Simulation summary

ZnTl₂I₄ (P2₁, #4) | r²SCAN+rVV10 | E_hull 1 meV/atom | cohesive energy 2.45 eV per atom | mass per unit volume 6.02 g/cm^3 | formation energy with SOC -0.653 eV per atom
ScGa2Al6 (C2/m) | DFT (r2SCAN) | ρλ product along the least favorable axis 12.0 ×10⁻¹⁶ Ω m²
LaAsO4 (I41/amd) | DFT (r2SCAN) | G 37 GPa | Young's modulus E 100 GPa
Ni₅Pt₄Ru₂Fe₂ (Cm, #8) | DFT (r2SCAN) | Ru-site bond length averaged over the 12 nearest neighbours 2.643 Å
zircon-type VScO₄ (I4₁/amd, #141), scandium-site chromium (Cr(Sc)) | r²SCAN with HSE06 band edges | free-to-bound emission linewidth at 300 K (electron capture in charge state +1) 0.63 eV
PbLiKO₃ (P2₁/m, #11) | r²SCAN shifted to the HSE06 gap | principal refractive index at 589 nm (axis inclined 29° to c) 1.89 | refractive index for 589 nm light polarised parallel to the b-axis 2.03 | RI at 589 nm (vibration direction 47° from a) 2.07
kuksite (Pb₃Zn₃TeO₁₄P₂) | r²SCAN shifted to the HSE06 gap | threshold energy for direct absorption of 1 per micrometer 5.15 eV | theoretical optical absorption onset relative to E_g 0.44 eV | threshold energy for direct absorption of 10 per micrometer 5.51 eV | absorption coefficient at 589 nm from direct transitions 0.00 per μm | limiting efficiency of a 0.5-micrometre-thick solar cell based on the direct absorption spectrum 0.0 %
CsSbSe₂ (P-1, #2), antimony-site tin (Sn(Sb)) | derived from HSE06, and from the study of a defect (r²SCAN+rVV10, against HSE06's band edges, with one trapped carrier's self-interaction removed) | ΔE between dopant acceptor level E_A and nearest band edge 1.07 eV
GaIn₂LiF₆ (Fm-3m, #225) | hybrid DFT (HSE06) | theoretical electronic band gap 3.80 eV
AgCoSc₂C (P4/mmm, #123) | DFT (r2SCAN) | ρλ product along the least favorable axis 24.2 ×10⁻¹⁶ Ω m²
SnAu₂BaSe₄ (C222₁, #20) | r²SCAN+rVV10 | K/G 2.49 | speed of sound (longitudinal) 2.69 km s⁻¹ | shear wave velocity 1.38 km s⁻¹ | average speed of sound 1.54 km s⁻¹ | characteristic Debye temperature Θ 151 K | theoretical minimum κ_L 0.33 W/(m K)
MnK₂F₆ (Fm-3m, #225), (110) facet, terminated by 2 F over K₂MnF₂, from the bulk band edges | hybrid DFT (HSE06) | surface ionization potential 10.30 eV
AuLiBa₂As₂ (P-6m2, #187), -1% biaxial strain in the (10-10) plane | r²SCAN+rVV10 | V/N 26.5 Å3/atom
Ti₅Si₄ (P4₁2₁2, #92), (111) facet | DFT (r2SCAN) | surface energy γ 2.23 J/m2
Zn₂Ni₅La₂ (R-3m, #166) | DFT (r2SCAN) | unscreened free-carrier plasma energy ħω_p 2.73 eV | lowest principal unscreened plasma frequency 2.67 eV | lowest plasmon excitation energy 12.64 eV | plasmonic figure of merit −ε′/ε″ at 633 nm 0.37 | fraction of incident sunlight absorbed by an opaque specimen 37 % | T_vis of a 10 nm film 24 %
SnMn₃O₈ (P6₃mc, #186) | r²SCAN+U | theoretical electronic band gap 2.10 eV